DFT results

When Al5P3Se3 [Pmm2] is calculated with r²SCAN, the mean on site force constant (Al) is 177 N/m, the mean on site force constant (P) is 198 N/m and the mean on site force constant (Se) is 136 N/m.
We ran r²SCAN on N₂S₃Sm₄ [C2/m, No. 12] and found that its mean on site force constant (Sm) is 182 N/m, its mean on site force constant (N) is 189 N/m and its mean on site force constant (S) is 100 N/m.
When Ca₅N₅V [Pbcm, No. 57] is calculated with r²SCAN, the mean on site force constant (Ca) is 129 N/m, the mean on site force constant (V) is 584 N/m and the mean on site force constant (N) is 183 N/m.
We ran r²SCAN on scheelite GeHfO₄ and found that its mean on site force constant (Hf) is 358 N/m, its mean on site force constant (Ge) is 522 N/m and its mean on site force constant (O) is 277 N/m.